| Formula | Symmetry | Functional | Result |
|---|---|---|---|
| InGa2SnO6 | Pnnm | r2SCAN | cell volume 237.8 Å³; number of atoms in the cell 20 |
| Cd2 P7 Si7 Te2 | #147 | r2SCAN+rVV10 | cell volume (Z = 4) 1731 Å³ |
| Ba2 O6 Sn1 Zr1 | #225 | rigid-ion Morse (force field) | cell volume (Z = 4) 575.8 Å³; volume per atom 14.40 Å³ |
| B1 F2 H1 | #152 | optB86b-vdW | cell volume (12 atoms) 153.4 Å³ |
| Ba3Cr2O8 | R-3m | r2SCAN+U | cell volume (hexagonal axes, 39 atoms) 611.9 Å³ |
| Al1 In1 Sb2 | #156 | HSE06 | cell volume 128.2 Å³; number of formula units Z 1 |
| InTe | Fm-3m | SevenNet-l3i5 (machine-learned potential) | cell volume (Z = 4) 248.7 Å³ |
| C6H4BrNO | P21 | r2SCAN+D3(BJ) | cell volume 308.6 Å³; number of formula units Z 2 |
| C1 Na6 O1 | #187 | PBE | cell volume 147.7 Å³; number of atoms in the cell 8; volume per atom 18.47 Å³ |
| Cs2 O6 Si1 Te1 | #163 | r2SCAN+rVV10 | cell volume (20 atoms) 374.2 Å³; volume per atom 18.71 Å³ |
| AlPO4 | I-4 | LDA | cell volume 160.7 Å³; number of formula units Z 2 |
| Mo2 O8 Sn1 | #198 | r2SCAN | cell volume 745.8 Å³; number of atoms in the cell 44 |